A (010)-oriented surface of In15BSb16 in Cm, #8 was studied in r²SCAN+rVV10, where its surface energy equals 0.49 J/m2. Within DFT (LDA), Mo2InGaO6 (molybdenum indium gallium oxide) in Pm, #6 is found to have a calculated band gap E_g of 0.00 eV. cubic LaSb(100)/trigonal SnS2(0001) was studied in r²SCAN+rVV10 (remark: this method failed a lab check: work of separation), where its work of separation equals 0.61 J/m2. Cs6Cu2Si2Te7Se in Pm, #6 was studied in DD-r²SCANH with spin-orbit coupling, where its minimum direct energy gap less the fundamental gap with the dielectric-dependent hybrid DD-r²SCANH equals 0.24 eV. Ba2ScMg2Bi4 in C2/m was studied in r²SCAN+rVV10, where its interband ε_2 averaged over 800–2500 nm equals 5.7. Within r²SCAN+rVV10, amorphous Ge21Sb12Te67 (remark: a learned potential made the glass) is found to have a ρ of 5.567 g/cc, a Young's modulus of 21.864 GPa, an average CN of 2.683, a mean bond length of 2.759 Å and a formation energy of 0.046 eV per atom. Ba2YAlO5 (barium yttrium aluminum oxide) in P2_1/c, #14 was studied in r²SCAN shifted to the HSE06 gap, where its refractive index in the long-wavelength limit equals 1.87, its high-frequency dielectric constant ε_∞ equals 3.48, its refractive index at a wavelength of 589 nm equals 1.89, its birefringence Δn at long wavelengths equals 0.024, its double refraction for 589 nm light equals 0.025 and its ν_d equals 43. the Mn-Co compound Mn7Co in Im-3m, #229 was studied in DFT (r2SCAN), where its modulus of rigidity equals 58 GPa and its Young's modulus equals 143 GPa.